With PBE, we obtain for Te-I a unit cell volume of 105.3 Å³ and a number of atoms in the cell of 3. With r2SCAN, we obtain for Sn2Ge2SSe3 [Cmmm] a unit cell volume (16 atoms) of 385.9 Å³. With LDA, we obtain for wurtzite AlN [P63mc] a volume of the unit cell of 40.84 Å³ and a number of atoms in the cell of 4. Calculations on Pt2LiZn [P4/mmm] with PET-OMAD-S (machine-learned potential) yield a volume of the conventional unit cell (Z = 1) of 52.48 Å³. Calculations on VMnFe [P4/nmm] with LAK (remark: doubtful) yield a unit-cell volume (Z = 2) of 87.19 Å³. With Stillinger-Weber (force field), we obtain for Zn2SeTe [Pmc21] a cell volume V of 204.9 Å³, a number of formula units Z of 2 and a volume per atom of 25.62 Å³. Calculations on ZrSi3C4 [P3m1] with GFN1-xTB (tight binding) yield a volume of the conventional unit cell (8 atoms) of 101.3 Å³. With r2SCAN+rVV10, we obtain for Mo2O2IBr3 [P1] a volume of the unit cell of 185.5 Å³ and a number of formula units Z of 1. With PET-MAD-S 1.6 (machine-learned potential), we obtain for AlNbCN [P-6m2] a volume of the unit cell (8 atoms) of 79.28 Å³. Calculations on In2ZnSnSe4 [I-42m] with HSE12 yield a unit cell volume (16 atoms) of 432.9 Å³. Calculations on PbSnCdTe3 [I4mm] with PBEsol yield a conventional cell volume (Z = 2) of 366.7 Å³ and a volume per atom of 30.56 Å³. With PBEsol, we obtain for Na2NBr [P-6m2] a conventional cell volume (8 atoms) of 165.2 Å³.